With r²SCAN, we obtain for U3Cu4Ge4 (space group Immm) a theoretical band gap Eg of 0.0 eV.
Calculations on AgPbO2Cl (space group Cmcm) with HSE yield a theoretical band gap Eg of 1.7 eV.
With RPBE, we obtain for γ-titanium aluminide an electronic DOS in a window of about ±0.2 eV centered on the Fermi energy of 0.914 states/eV per atom, a mean carrier speed at the Fermi energy of 3.670 10⁵ m/s, a directionally averaged bare plasma frequency of 4.755 eV, an intraband plasma energy for polarisation parallel to the basal plane of 4.944 eV, an unscreened plasma frequency along c of 4.350 eV and a product of resistivity and electron mean free path, averaged over directions of 9.107 10⁻¹⁶ Ω m².
With r²SCAN, we obtain for FeRh3 (space group Cmmm) a V/N of 13 Å^3/atom.
Calculations on NbMo2B6 (space group R-3m) with PET-OMAD-S (machine-learned potential) yield a bulk elastic modulus of 272 GPa.
Calculations on LiMn6Ge4Sb2 (space group P6/mmm) with r²SCAN yield a largest atomic magnetic moment of 3.20 Bohr magnetons, a net magnetization of 0.99 T, a Fermi-level spin polarization magnitude of 15 % and an energy gain of the FM state over the most stable alternative spin configuration of 22.6 meV per magnetic atom.
With r²SCAN, we obtain for palladium trifluoride (space group P-31c) a ρ of 5.32 g/cm3, an energy above the lowest-energy combination of other phases of -69 meV/atom and a cohesion energy of 3.17 eV atom⁻¹.
Calculations on CaNi3O6 (space group C2/m) (compare: mixture) with GGA-PBEsol yield a GGA-PBEsol atomic volume of 11.38 Å^3/atom, an E_f (PBEsol) of -1.307 eV atom⁻¹ and a maximum local magnetic moment (PBEsol) of 0.81 Bohr magnetons.
With GW (G₀W₀@PBE), we obtain for Al4Te2SeS (space group P3m1) a theoretical band gap Eg of 1.6 eV.
Calculations on NaCoS2 (space group P-3m1) with r²SCAN yield an energy above the lowest-energy combination of other phases of -36 meV/atom.
Calculations on TaCoGe (space group F-43m) with r²SCAN yield a ρ of 11.43 g/cm3 and a cohesion energy of 5.99 eV atom⁻¹.
Calculations on Ba2P (space group R-3m) with r²SCAN+rVV10 yield a minimum plasma energy over polarizations of 0.93 eV, a solar absorptance of a flat surface of 75 %, a plasmonic FOM (−Re ε/Im ε) at 633 nm of 0.00 and a spectral reflectance at 633 nm of 24 %.
With GGA-PBEsol, we obtain for ScInN2 (space group R-3m) a lowest optical-branch frequency at the BZ center (negative for an imaginary mode) of 133.2 cm^-1, a direction-averaged optical dielectric constant of 9.093, a mean linear thermal expansivity at 300 K of 9.219 10⁻⁶/K, an α⊥c(300 K) of 8.977 10⁻⁶/K, a linear thermal expansion coefficient parallel to the c axis at 300 K of 9.702 10⁻⁶/K and a Grüneisen constant γ at 300 K of 1.925.
With r²SCAN+rVV10, we obtain for CeBiNSe2 (space group P4/nmm) a V/N of 24 Å^3/atom.
Calculations on ZnGaAlTe4 (space group I-4) with r²SCAN+rVV10 yield a ρ of 5.28 g/cm3, an energy above the lowest-energy combination of other phases of 1 meV/atom and a cohesion energy of 3.14 eV atom⁻¹.
With HSE, we obtain for Tl2BeSnTe4 (space group I-42m) a theoretical band gap Eg of 1.1 eV.